First-principles data

r2SCAN+rVV10 run on Na4LiBr5 in R-3m, no. 166 finished: conduction-band effective mass = 0.34 m₀
r²SCAN run on KLaMo2O8 in P-3m1, no. 164 finished: conduction-band effective mass = 2.20 m₀
r2SCAN+rVV10 run on PTeCl9 in Ima2 finished: conduction-band effective mass = 4.30 m₀
r2SCAN+rVV10 run on Ca2HgBr6 in C2/m, no. 12 finished: conduction-band effective mass = 0.47 m₀
PBEsol+D3 run on BeCdHgSe3 in Cm finished: conduction-band effective mass = 0.07 m₀
r²SCAN run on Ag2TiSiO5 in P4/nmm finished: conduction-band effective mass = 0.56 m₀
r²SCAN run on Na3PaTi2S6 in C2/m, no. 12 finished: conduction-band effective mass = 5.50 m₀
r2SCAN+rVV10 run on HfZrS4 in C2/m, no. 12 finished: conduction-band effective mass = 0.52 m₀
rev-vdW-DF2 run on WMoSSe3 in Pm, no. 6, +1.6% uniaxial strain along [010] (remark: doubtful) finished: conduction-band effective mass = 0.71 m₀
r²SCAN run on KAg(NO3)2 in C2/c, no. 15 finished: conduction-band effective mass = 1.70 m₀
PBEsol run on MgGaScSe2Te2 in C2, no. 5 finished: conduction-band effective mass = 0.51 m₀
PBEsol run on Sn2Ge3SiN8 in R3m finished: conduction-band effective mass = 0.26 m₀
LDA run on CaAl2Ga2O7 in P-1, no. 2 finished: conduction-band effective mass = 0.40 m₀
vdW-DF-C09 run on PdPbF6 in R-3m finished: conduction-band effective mass = 0.62 m₀
LDA run on NbIrPb in F-43m finished: conduction-band effective mass = 0.23 m₀
r²SCAN run on GaCrTi3Se8 in R3m, no. 160 finished: conduction-band effective mass = 0.99 m₀
r²SCAN run on ZnSe2O5 in Pbcn, no. 60 finished: conduction-band effective mass = 1.50 m₀
r2SCAN+D3(BJ) run on C18H8S4 in P21/c, no. 14 finished: conduction-band effective mass = 2.06 m₀
r2SCAN+SOC run on Rb2KAt3 in P-3m1, no. 164 finished: conduction-band effective mass = 0.28 m₀
r2SCAN+D3(BJ) run on Al3GaTe2SeS in Cm, no. 8 (remark: doubtful) finished: conduction-band effective mass = 0.39 m₀
rVV10 run on C2H12Ga2N2 in P21/c, no. 14, at 2 GPa (remark: doubtful) finished: conduction-band effective mass = 1.54 m₀
r2SCAN+U run on RbAg2FeF8 in P-1, no. 2 finished: conduction-band effective mass = 3.20 m₀
r²SCAN run on Na3PrTm2S6 in C2/m, no. 12 finished: conduction-band effective mass = 0.57 m₀
r²SCAN run on DyCuW2O8 in P-1 finished: conduction-band effective mass = 1.70 m₀
r²SCAN run on LaAsS3 in Pna21, no. 33 finished: conduction-band effective mass = 1.90 m₀
r²SCAN run on MgZn5Se4Te2 in P31m, no. 157 finished: conduction-band effective mass = 0.15 m₀
r²SCAN run on In4GaScN6 in Pmm2, no. 25 finished: conduction-band effective mass = 0.14 m₀
r2SCAN+rVV10 run on AgAlP2Se6 in C2 finished: conduction-band effective mass = 0.27 m₀
r2SCAN+rVV10 run on Rb2NaZrCl6 in Fm-3m, no. 225 finished: conduction-band effective mass = 2.50 m₀
r²SCAN run on fergusonite-type NdTaO4 finished: conduction-band effective mass = 1.20 m₀
r2SCAN+U+rVV10 run on KMgMoCl6 in P-31c finished: conduction-band effective mass = 18.00 m₀
r²SCAN run on RbCdYCl6 in P312, no. 149 finished: conduction-band effective mass = 0.77 m₀